DFT results

compound, space group, system, functional, remark, result
AgCu3, No. 2, -, r2SCAN meta-GGA, -, E_above_hull 93 meV atom⁻¹; E_coh 3.55 eV/atom; electronic density of states at the Fermi level N(E_F) 0.28 per eV per atom; γ_bare 2.64 mJ/(mol K²); ρ_calc 9.56 g/cm³
Mn2CuRb3Br9, No. 164, -, r²SCAN+U+rVV10, -, E_above_hull 24 meV atom⁻¹; electronic density of states at the Fermi level N(E_F) 0.14 per eV per atom; γ_bare 4.8 mJ/(mol K²); ρ_calc 4.42 g/cm³
Pd5Se8, No. 216, -, r2SCAN meta-GGA, -, lattice vibrational entropy at 50 K 53 J/(mol K); lattice vibrational entropy at 100 K 162 J/(mol K); lattice vibrational entropy at 200 K 339 J/(mol K); lattice vibrational entropy at 298 K 459 J/(mol K); lattice vibrational entropy at 600 K 680 J/(mol K); lattice vibrational entropy at 1000 K 844 J/(mol K)
Ca2Co2N3, C2/m, at 5 GPa, PBEsol+DMFT, -, γ 19.411 mJ/(mol K²)
Pd2CaB, No. 180, -, r2SCAN meta-GGA, -, E_above_hull 77 meV atom⁻¹; E_coh 4.69 eV/atom; electronic density of states at the Fermi level N(E_F) 0.49 per eV per atom; γ_bare 4.64 mJ/(mol K²); ρ_calc 6.75 g/cm³
aluminum titanium oxide glass (Ti/(Al+Ti) = 0.47), -, -, r²SCAN+rVV10, a learned potential made the glass, vibrational entropy (300 K) 1.78 k_B per atom; zero point energy E_ZP 83.3 meV atom⁻¹
Au8Nb, No. 139, -, r2SCAN meta-GGA, -, E_above_hull 86 meV atom⁻¹; E_coh 3.73 eV/atom; electronic density of states at the Fermi level N(E_F) 0.54 per eV per atom; γ_bare 11.43 mJ/(mol K²); ρ_calc 17.47 g/cm³; energy of formation including the spin-orbit interaction 0.014 eV/atom
Ni7Y3Si4, No. 12, -, r2SCAN meta-GGA, -, E_above_hull 64 meV atom⁻¹; E_coh 5.22 eV/atom; electronic density of states at the Fermi level N(E_F) 0.52 per eV per atom; γ_bare 17.1 mJ/(mol K²); ρ_calc 6.44 g/cm³
Cu5Ge, No. 65, -, r2SCAN meta-GGA, -, E_above_hull 18 meV atom⁻¹; E_coh 3.87 eV/atom; electronic density of states at the Fermi level N(E_F) 0.29 per eV per atom; γ_bare 4.08 mJ/(mol K²); ρ_calc 8.98 g/cm³
CuIr3, No. 123, -, PBEsol+DMFT, -, γ 6.196 mJ/(mol K²)
TaSc2Ca3N6, No. 12, -, r2SCAN meta-GGA, -, E_above_hull 70 meV atom⁻¹; E_coh 5.80 eV/atom; electronic density of states at the Fermi level N(E_F) 0.39 per eV per atom; γ_bare 10.9 mJ/(mol K²); ρ_calc 5.20 g/cm³; energy of formation including the spin-orbit interaction -1.551 eV/atom
PtTiBa2O6, No. 225, -, r2SCAN meta-GGA, -, lowest Γ-point phonon frequency excluding acoustic modes (imaginary reported as negative) 130.9 cm⁻¹; average linear thermal expansion coefficient at 300 K 8.741 ×10⁻⁶ K⁻¹; Grüneisen coefficient at a temperature of 300 K 1.818; C_p at 300 K 205.1 J/(mol K); third-law entropy at 298.15 K 218.0 J/(mol K)
AgPtY2, No. 225, -, PET-OMAD-S (machine-learned potential), -, lowest Γ-point phonon frequency excluding acoustic modes (imaginary reported as negative) 61.58 cm⁻¹; average linear thermal expansion coefficient at 300 K 12.32 ×10⁻⁶ K⁻¹; Grüneisen coefficient at a temperature of 300 K 1.918; C_p at 300 K 99.40 J/(mol K); third-law entropy at 298.15 K 180.36 J/(mol K)
Al11Ni12Si, No. 143, -, "r²SCAN, harmonic", -, "first phonon band gap edge ratio from r2SCAN (upper/lower, 1 when there is no gap) 1.13; zero-point energy (r2SCAN) 47.9 meV atom⁻¹; vibrational entropy S_vib at 298 K (r2SCAN) 552 J/(mol K)"
amorphous Si64Mg36 oxynitride with 29% N, -, -, r²SCAN+rVV10, a learned potential made the glass, vibrational entropy (300 K) 1.61 k_B per atom; zero point energy E_ZP 97.0 meV atom⁻¹
BeSe, P42/mnm, -, PET-OMAD-S (machine-learned potential), -, lowest Γ-point phonon frequency excluding acoustic modes (imaginary reported as negative) 44.99 cm⁻¹; average linear thermal expansion coefficient at 300 K 4.871 ×10⁻⁶ K⁻¹; Grüneisen coefficient at a temperature of 300 K 0.570; C_p at 300 K 39.86 J/(mol K); third-law entropy at 298.15 K 45.00 J/(mol K)
GaCrCo2, No. 123, -, r2SCAN meta-GGA, -, E_above_hull 69 meV atom⁻¹; E_coh 3.97 eV/atom; electronic density of states at the Fermi level N(E_F) 0.65 per eV per atom; γ_bare 6.12 mJ/(mol K²); ρ_calc 8.65 g/cm³
Pd8SiBi2, No. 12, -, r2SCAN meta-GGA, -, E_above_hull 54 meV atom⁻¹; E_coh 4.15 eV/atom; electronic density of states at the Fermi level N(E_F) 0.37 per eV per atom; γ_bare 9.5 mJ/(mol K²); ρ_calc 11.6 g/cm³; energy of formation including the spin-orbit interaction -0.289 eV/atom
Ir3NiTi4, No. 139, -, r2SCAN meta-GGA, -, E_above_hull 47 meV atom⁻¹; E_coh 6.39 eV/atom; electronic density of states at the Fermi level N(E_F) 1.05 per eV per atom; γ_bare 19.84 mJ/(mol K²); ρ_calc 11.81 g/cm³; energy of formation including the spin-orbit interaction -0.790 eV/atom
Zn4PtMg, No. 216, -, r2SCAN meta-GGA, -, E_above_hull 34 meV atom⁻¹; E_coh 2.58 eV/atom; electronic density of states at the Fermi level N(E_F) 0.09 per eV per atom; γ_bare 1.26 mJ/(mol K²); ρ_calc 9.34 g/cm³; energy of formation including the spin-orbit interaction -0.361 eV/atom
Ru3CuNi2Pt2, No. 69, (001)-plane biaxial strain: -1%, PBEsol+DMFT, -, γ 41.888 mJ/(mol K²)
Ni4ZrSc2Si4, No. 71, -, r2SCAN meta-GGA, -, E_above_hull 0.0 meV atom⁻¹; E_coh 5.52 eV/atom; electronic density of states at the Fermi level N(E_F) 0.52 per eV per atom; γ_bare 13.4 mJ/(mol K²); ρ_calc 5.68 g/cm³
Cu3Sn alloyed with Ni at 6 of 30 Cu positions and In at 4 of 10 Sn positions, -, -, r2SCAN meta-GGA, -, reaction volume change ΔV/V_0 (elements → compound) -10.7 %; formation enthalpy -0.0382 eV/atom; formation energy relative to competing phases 0.056 eV/atom
La6Sb2Te3Se, C2/m, -, r²SCAN+rVV10, -, E_above_hull 12 meV atom⁻¹; E_coh 5.26 eV/atom; electronic density of states at the Fermi level N(E_F) 0.46 per eV per atom; γ_bare 12.8 mJ/(mol K²); ρ_calc 6.42 g/cm³; energy of formation including the spin-orbit interaction -1.824 eV/atom
Ni3Ca2As4, No. 99, -, r2SCAN meta-GGA, -, E_above_hull 24 meV atom⁻¹; E_coh 4.03 eV/atom; electronic density of states at the Fermi level N(E_F) 0.52 per eV per atom; γ_bare 11.07 mJ/(mol K²); ρ_calc 5.83 g/cm³
Zn6CuRh2, No. 12, -, r2SCAN meta-GGA, -, E_above_hull 95 meV atom⁻¹; E_coh 2.88 eV/atom; electronic density of states at the Fermi level N(E_F) 0.32 per eV per atom; γ_bare 6.93 mJ/(mol K²); ρ_calc 9.08 g/cm³
double perovskite ReMnBa2O6, -, -, r²SCAN+U, -, E_above_hull 0.0 meV atom⁻¹; electronic density of states at the Fermi level N(E_F) 0.33 per eV per atom; γ_bare 7.9 mJ/(mol K²); ρ_calc 7.42 g/cm³; energy of formation including the spin-orbit interaction -2.593 eV/atom
AlAuV6, No. 200, -, r2SCAN meta-GGA, -, E_above_hull 39 meV atom⁻¹; E_coh 4.54 eV/atom; electronic density of states at the Fermi level N(E_F) 1.20 per eV per atom; γ_bare 22.64 mJ/(mol K²); ρ_calc 7.71 g/cm³; energy of formation including the spin-orbit interaction -0.181 eV/atom
SnMg3P2Se2, No. 26, -, "PET-MAD, harmonic, on a structure that the potential relaxed and DFT didn't", -, "first phononic band gap edge ratio from a machine-learned interatomic potential (upper/lower, 1 when there is no gap) 1; vibrational zero-point energy calculated with a machine learning force field 38.8 meV atom⁻¹; vibrational contribution to the entropy at T = 298 K (ML potential) 242.4 J/(mol K)"
VZrSb, No. 139, -, PBEsol+DMFT, -, γ 5.160 mJ/(mol K²)
IrNi3Hf4, No. 6, -, r2SCAN meta-GGA, -, E_above_hull 14 meV atom⁻¹; E_coh 6.44 eV/atom; electronic density of states at the Fermi level N(E_F) 0.63 per eV per atom; γ_bare 11.92 mJ/(mol K²); ρ_calc 13.51 g/cm³; energy of formation including the spin-orbit interaction -0.634 eV/atom
NiZrSi, No. 139, -, PBEsol+DMFT, -, γ 6.288 mJ/(mol K²)